Simulation summary

According to r²SCAN+U, Mg3 Mn1 O4 (space group R3̄m, rhombohedral) (temperature: 300) has a Γ_4ph/Γ_total of heat-carrying phonons at 300 K (r2SCAN+U, BTE) of 7.8 % and a phonon mean free path at 50% cumulative lattice thermal conductivity at 300 K (BTE, r2SCAN+U) of 19.8 nm.
At the r²SCAN+U level, ilmenite-type CuVO₃ (space group R3̄, rhombohedral) shows a Γ_4ph/Γ_total of heat-carrying phonons at 300 K (r2SCAN+U, BTE) of 20.0 %.
At the r²SCAN+U level, Ge2 O6 V1 (space group P4₂/mnm, tetragonal) (temperature: 300) shows a Γ_4ph/Γ_total of heat-carrying phonons at 300 K (r2SCAN+U, BTE) of 2.8 %, a phonon mean free path at 50% cumulative lattice thermal conductivity at 300 K (BTE, r2SCAN+U) of 67.7 nm and a r2SCAN+U isotope effect P = κ_pure/κ_nat − 1 on the lattice thermal conductivity at 300 K of 3.1 %.